Calculated properties

Compound & Space group & Functional & net magnetisation per formula unit [Bohr magnetons] \\
\hline
Zr$_{5}$Sn$_{2}$Te$_{2}$S$_{10}$ & Cm, no. 8 & r²SCAN+rVV10 & 0.00 \\
Li6MnFe8O16 & P1 & r²SCAN & 5.00 \\